PBEsol on HSE06 bands gives free carriers (electrons) in CdI2-type ZrSe2 (remark: The power factor isn't converged with the carriers' mesh of wavevectors) a μ_drift (∥ a, 300 K) of 62 cm²/Vs and a drift mobility along the c axis at 300 K of 23 cm²/Vs.

PBEsol on HSE06 bands with spin–orbit coupling predicts that free carriers (electrons) in 3R-MoSe2 (remark: The mobility isn't shown to be converged with the carriers' mesh of wavevectors; The power factor isn't converged with the carriers' mesh of wavevectors) has a drift mobility at 300 K of 320 cm²/Vs, a weighted mobility μw at 300 K of 540 cm²/Vs, a diffusion coefficient D at 300 K of 8.3 cm²/s, a transport lifetime τtr at 300 K of 110 fs, a 300 K effective mass for conductivity calculations of 0.63 m₀ and a total density-of-states effective mass at 300 K of 1.4 m₀.

PBEsol on HSE06 bands gives positive charge carriers (holes) in monoclinic ZrO2 a drift mobility at 300 K of 5.9 cm²/Vs, a weighted mobility μw at 300 K of 40 cm²/Vs, a diffusion coefficient D at 300 K of 0.15 cm²/s, a transport lifetime τtr at 300 K of 8.3 fs, an acoustic-phonon resistivity share ρac/ρ to the nearest 5% of 10 and a 300 K effective mass for conductivity calculations of 2.5 m₀.

PBEsol on HSE06 bands gives free carriers (electrons) in beta-TeO3 a drift mobility at 300 K of 92 cm²/Vs, a weighted mobility μw at 300 K of 35 cm²/Vs, a diffusion coefficient D at 300 K of 2.4 cm²/s, a transport lifetime τtr at 300 K of 28 fs, an acoustic-phonon resistivity share ρac/ρ to the nearest 5% of 0.00 and a 300 K effective mass for conductivity calculations of 0.53 m₀.

PBEsol on HSE06 bands gives electrons in ilmenite-type ZnGeO3 (R-3) a drift mobility at 300 K of 260 cm²/Vs, a weighted mobility μw at 300 K of 36 cm²/Vs, a diffusion coefficient D at 300 K of 6.7 cm²/s, a transport lifetime τtr at 300 K of 41 fs, an acoustic-phonon resistivity share ρac/ρ to the nearest 5% of 0.00 and a 300 K effective mass for conductivity calculations of 0.28 m₀.